Hf₂Ru₃In [P4/mmm, #123]; r²SCAN; indium 5p occupation number per atom 2.1; centroid of the occupied In 5p PDOS (E_F = 0) -3.38 eV
EuRh3Ge7 [R-3c]; r²SCAN; europium 5d occupation number per atom 1.9; centroid of the occupied Eu 5d PDOS (E_F = 0) -3.93 eV; europium 4f occupation number per atom 6.7; centroid of the occupied Eu 4f PDOS (E_F = 0) -0.42 eV; rhodium 4d occupation number per atom 8.3; centroid of the occupied Rh 4d PDOS (E_F = 0) -2.97 eV
K2AuBr7 [I4/mmm]; r2SCAN+rVV10; potassium 3p occupation number per atom 6.0; occupied K 3p band centre relative to the VBM -13.18 eV; gold 5d occupation number per atom 9.2; occupied Au 5d band centre relative to the VBM -3.95 eV; bromine 4p occupation number per atom 5.3; occupied Br 4p band centre relative to the VBM -1.85 eV
KSnVTe4 [Pm]; r2SCAN+rVV10; potassium 3p occupation number per atom 6.0; occupied K 3p band centre relative to the VBM -14.52 eV; tin 5s occupation number per atom 1.5; occupied Sn 5s band centre relative to the VBM -7.35 eV; tin 5p occupation number per atom 2.2; vanadium 3d occupation number per atom 3.8
UICl₂ [Cmcm, #63]; r2SCAN+rVV10; uranium 6d occupation number per atom 1.7; uranium 5f occupation number per atom 3.2; occupied U 5f band centre relative to the VBM -0.28 eV; iodine 5p occupation number per atom 5.2; occupied I 5p band centre relative to the VBM -2.97 eV; chlorine 3p occupation number per atom 5.3
monoclinic magnesium pyroborate; r²SCAN; boron 2p occupation number per atom 1.1; occupied B 2p band centre relative to the VBM -4.55 eV; oxygen 2p occupation number per atom 5.1; occupied O 2p band centre relative to the VBM -2.73 eV
Zr₃AsTe₃ [P2₁/m, #11]; r2SCAN+rVV10; zirconium 4d occupation number per atom 3.1; centroid of the occupied Zr 4d PDOS (E_F = 0) -3.02 eV; arsenic 4s occupation number per atom 1.5; centroid of the occupied As 4s PDOS (E_F = 0) -12.21 eV; arsenic 4p occupation number per atom 3.7; centroid of the occupied As 4p PDOS (E_F = 0) -4.35 eV
LuAP [R3̄c, #167]; r²SCAN; lutetium 5d occupation number per atom 1.2; occupied Lu 5d band centre relative to the VBM -2.92 eV; lutetium 4f occupation number per atom 14; occupied Lu 4f band centre relative to the VBM -2.24 eV; aluminum 3p occupation number per atom 0.7; occupied Al 3p band centre relative to the VBM -4.12 eV
Au₄Al₃Sn [Pmm2, #25]; r²SCAN; tin 5p occupation number per atom 2.6; centroid of the occupied Sn 5p PDOS (E_F = 0) -4.32 eV
VZn3 [P4/mmm]; r²SCAN; vanadium 3d occupation number per atom 4.4; centroid of the occupied V 3d PDOS (E_F = 0) -1.36 eV; zinc 3d occupation number per atom 10; centroid of the occupied Zn 3d PDOS (E_F = 0) -7.42 eV
C₁₄H₁₆N₂OS [P2₁, #4]; r2SCAN+rVV10; nitrogen 2p occupation number per atom 3.3; occupied N 2p band centre relative to the VBM -3.73 eV; sulfur 3p occupation number per atom 3.8; occupied S 3p band centre relative to the VBM -3.40 eV
C₁₇H₁₅N₂O₃P [P1̄, #2]; r2SCAN+rVV10; carbon 2p occupation number per atom 2.8; occupied C 2p band centre relative to the VBM -4.48 eV; hydrogen 1s occupation number per atom 0.7; occupied H 1s band centre relative to the VBM -5.90 eV; phosphorus 3p occupation number per atom 1.7; occupied P 3p band centre relative to the VBM -5.57 eV
Co5Al2SiB2 [P4/mbm]; r²SCAN; cobalt 3d occupation number per atom 8.0; centroid of the occupied Co 3d PDOS (E_F = 0) -2.44 eV; aluminum 3p occupation number per atom 2.2; centroid of the occupied Al 3p PDOS (E_F = 0) -5.26 eV; silicon 3p occupation number per atom 2.9; centroid of the occupied Si 3p PDOS (E_F = 0) -5.11 eV
orthoferrite EuFeO₃ [Pnma, #62]; r2SCAN+U; europium 5d occupation number per atom 1.2; occupied Eu 5d band centre relative to the VBM -3.19 eV; europium 4f occupation number per atom 6.2; occupied Eu 4f band centre relative to the VBM -1.18 eV; iron 3d occupation number per atom 5.7; occupied Fe 3d band centre relative to the VBM -5.51 eV
Ni₃Zn₃Ge [R3̄m, #166]; r²SCAN; germanium 4p occupation number per atom 3.4; centroid of the occupied Ge 4p PDOS (E_F = 0) -4.42 eV
Ba₈Sc [I4/mmm, #139]; r²SCAN; barium 5p occupation number per atom 6.0; centroid of the occupied Ba 5p PDOS (E_F = 0) -14.58 eV; scandium 3d occupation number per atom 1.6; centroid of the occupied Sc 3d PDOS (E_F = 0) -0.60 eV
Ta₂Au [P4₂/mnm, #136]; r²SCAN; tantalum 5d occupation number per atom 4.1; centroid of the occupied Ta 5d PDOS (E_F = 0) -2.26 eV; gold 5d occupation number per atom 9.4; centroid of the occupied Au 5d PDOS (E_F = 0) -5.83 eV
Yb(SeO₃)Cl [Pnma, #62]; r²SCAN; ytterbium 5d occupation number per atom 1.2; occupied Yb 5d band centre relative to the VBM -2.79 eV; ytterbium 4f occupation number per atom 13; occupied Yb 4f band centre relative to the VBM -1.46 eV; selenium 4p occupation number per atom 2.1; occupied Se 4p band centre relative to the VBM -4.67 eV
Cu12Al3Si [P4/mmm]; r²SCAN; copper 3d occupation number per atom 9.7; centroid of the occupied Cu 3d PDOS (E_F = 0) -3.57 eV; aluminum 3p occupation number per atom 2.7; centroid of the occupied Al 3p PDOS (E_F = 0) -4.15 eV; silicon 3p occupation number per atom 3.4; centroid of the occupied Si 3p PDOS (E_F = 0) -4.40 eV
La₆CoAg₂ [P2₁/c, #14]; r²SCAN; lanthanum 5d occupation number per atom 2.2; centroid of the occupied La 5d PDOS (E_F = 0) -1.32 eV; lanthanum 4f occupation number per atom 0.1; centroid of the occupied La 4f PDOS (E_F = 0) -1.25 eV; cobalt 3d occupation number per atom 7.9; centroid of the occupied Co 3d PDOS (E_F = 0) -2.10 eV
La3Mg2Au3In [Amm2]; r²SCAN; lanthanum 5d occupation number per atom 2.4; centroid of the occupied La 5d PDOS (E_F = 0) -2.12 eV; lanthanum 4f occupation number per atom 0.2; centroid of the occupied La 4f PDOS (E_F = 0) -1.68 eV; gold 5d occupation number per atom 9.6; centroid of the occupied Au 5d PDOS (E_F = 0) -5.01 eV
Ti6C5F [C2/m]; r²SCAN; titanium 3d occupation number per atom 2.7; centroid of the occupied Ti 3d PDOS (E_F = 0) -3.32 eV; carbon 2p occupation number per atom 3.4; centroid of the occupied C 2p PDOS (E_F = 0) -3.46 eV; fluorine 2p occupation number per atom 5.6; centroid of the occupied F 2p PDOS (E_F = 0) -8.76 eV
YPd5Al2 [I4/mmm]; r²SCAN; yttrium 4d occupation number per atom 2.0; centroid of the occupied Y 4d PDOS (E_F = 0) -2.85 eV; palladium 4d occupation number per atom 9.3; centroid of the occupied Pd 4d PDOS (E_F = 0) -3.44 eV; aluminum 3p occupation number per atom 2.2; centroid of the occupied Al 3p PDOS (E_F = 0) -4.17 eV
Sc₅Zn₄Ga [P4/mmm, #123]; r²SCAN; gallium 4p occupation number per atom 2.6; centroid of the occupied Ga 4p PDOS (E_F = 0) -2.44 eV
NiPaU₂S₅ [Cmc2₁, #36]; r²SCAN; nickel 3d occupation number per atom 8.8; centroid of the occupied Ni 3d PDOS (E_F = 0) -1.84 eV; protactinium 6d occupation number per atom 2.8; protactinium 5f occupation number per atom 1.8; centroid of the occupied Pa 5f PDOS (E_F = 0) -1.49 eV; uranium 6d occupation number per atom 2.2
SrSc₂Pt₉ [R3̄m, #166]; r²SCAN; scandium 3d occupation number per atom 1.7; centroid of the occupied Sc 3d PDOS (E_F = 0) -2.88 eV; platinum 5d occupation number per atom 9.0; centroid of the occupied Pt 5d PDOS (E_F = 0) -3.49 eV
Bi₂CoO₅ [C2/c, #15]; r2SCAN+U; oxygen 2p occupation number per atom 5.0; occupied O 2p band centre relative to the VBM -3.08 eV
SmPdZn [P6̄2m, #189]; r²SCAN; samarium 5d occupation number per atom 2.4; centroid of the occupied Sm 5d PDOS (E_F = 0) -2.32 eV; palladium 4d occupation number per atom 9.4; centroid of the occupied Pd 4d PDOS (E_F = 0) -3.50 eV; zinc 3d occupation number per atom 10; centroid of the occupied Zn 3d PDOS (E_F = 0) -7.26 eV
Sc₂FeGa₃ [P6₃/mmc, #194]; r²SCAN; gallium 4p occupation number per atom 2.5; centroid of the occupied Ga 4p PDOS (E_F = 0) -3.43 eV
C₁₃H₁₄O₂S₂ [P1̄, #2]; r2SCAN+rVV10; sulfur 3p occupation number per atom 3.8; occupied S 3p band centre relative to the VBM -2.64 eV
Lu₂CoGe₂ [C2/m, #12]; r²SCAN; lutetium 5d occupation number per atom 2.2; centroid of the occupied Lu 5d PDOS (E_F = 0) -2.82 eV; lutetium 4f occupation number per atom 14; centroid of the occupied Lu 4f PDOS (E_F = 0) -4.86 eV; cobalt 3d occupation number per atom 8.0; centroid of the occupied Co 3d PDOS (E_F = 0) -1.57 eV
C₁₂H₁₄O₅S [P1̄, #2]; r2SCAN+rVV10; carbon 2p occupation number per atom 2.7; occupied C 2p band centre relative to the VBM -3.99 eV; hydrogen 1s occupation number per atom 0.7; occupied H 1s band centre relative to the VBM -5.40 eV; oxygen 2p occupation number per atom 4.6; occupied O 2p band centre relative to the VBM -3.58 eV